Computed values

PBEsol+DMFT predicts that the (001) surface plane of HfCrP (#62) (thickness t = 7.5 Å) has an electronic specific heat coefficient Cel/T of 7.044 mJ/(mol K²).

r²SCAN predicts that HfAs2 (#140) has a distance to the convex hull of 28 meV per atom, an E_coh of 4.85 eV/atom, a DOS(EF) of 0.14 per eV per atom, an unrenormalized Sommerfeld coefficient γ0 of 0.96 mJ/(mol K²), a volumetric mass density of 9.38 g/cm^3 and an E_form (SOC) of -0.812 eV/atom.

PBEsol+DMFT predicts that TiFeCoGe (#216) has an electronic specific heat coefficient Cel/T of 27.636 mJ/(mol K²).

r²SCAN gives RuRh7Pt4 (P-3m1) a distance to the convex hull of 23 meV per atom, an E_coh of 5.60 eV/atom, a DOS(EF) of 1.37 per eV per atom, an unrenormalized Sommerfeld coefficient γ0 of 38.9 mJ/(mol K²), a volumetric mass density of 15.55 g/cm^3 and an E_form (SOC) of -0.009 eV/atom.